Computed values

Calculations on NiPt5Se12 (space group C2/m) with r2SCAN+rVV10 yield an elastic constant (C44) of 14.4 GPa, an elastic constant (C55) of 14.2 GPa, an elastic constant (C66) of 51.2 GPa, an elastic constant (C15) of 6.1 GPa, an elastic constant (C25) of -6.0 GPa and an elastic constant (C35) of 0.3 GPa. Calculations on ZnV$_{2}$O$_{2}$F$_{8}$ (space group P-1, No. 2) with r2SCAN+rVV10 yield an elastic constant (C24) of -2.7 GPa, an elastic constant (C25) of 2.6 GPa, an elastic constant (C26) of -10.9 GPa, an elastic constant (C34) of -1.7 GPa, an elastic constant (C35) of -1.5 GPa and an elastic constant (C36) of -1.5 GPa. Calculations on Zr$_{2}$Pd$_{2}$GaBi (space group I-42d, No. 122) with DFT (r2SCAN) yield an elastic constant (C11) of 179 GPa, an elastic constant (C12) of 95.0 GPa, an elastic constant (C13) of 93.0 GPa, an elastic constant (C33) of 178 GPa, an elastic constant (C44) of 62.1 GPa and an elastic constant (C66) of 62.3 GPa. With DFT (r2SCAN), we obtain for LaYIr$_{4}$Si$_{4}$ (space group P4/mmm, No. 123) an elastic constant (C11) of 327 GPa, an elastic constant (C12) of 138 GPa, an elastic constant (C13) of 94.4 GPa, an elastic constant (C33) of 231 GPa, an elastic constant (C44) of 113 GPa and an elastic constant (C66) of 151 GPa. Calculations on Ba$_{2}$Zn$_{2}$Bi$_{2}$O (space group P6$_{3}$/mmc, No. 194) with r2SCAN+rVV10 yield an elastic constant (C11) of 89.4 GPa, an elastic constant (C12) of 36.7 GPa, an elastic constant (C13) of 26.3 GPa, an elastic constant (C33) of 72.9 GPa and an elastic constant (C44) of 36.6 GPa. Calculations on MgZn$_{2}$Ga (space group Cmcm, No. 63) with DFT (r2SCAN) yield an elastic constant (C11) of 136 GPa, an elastic constant (C12) of 44.1 GPa, an elastic constant (C13) of 31.6 GPa, an elastic constant (C22) of 125 GPa, an elastic constant (C23) of 49.6 GPa and an elastic constant (C33) of 131 GPa. Calculations on TaMo2O8 (space group Cm) with r2SCAN+U and HSE06 yield an elastic constant (C44) of 16.4 GPa, an elastic constant (C55) of 48.1 GPa, an elastic constant (C66) of 36.2 GPa, an elastic constant (C15) of 45.1 GPa, an elastic constant (C25) of -5.5 GPa and an elastic constant (C35) of 25.0 GPa. With DFT (r2SCAN), we obtain for Sc$_{3}$GaN (space group Cmcm, No. 63) an elastic constant (C44) of 92.1 GPa, an elastic constant (C55) of 82.5 GPa and an elastic constant (C66) of 78.2 GPa.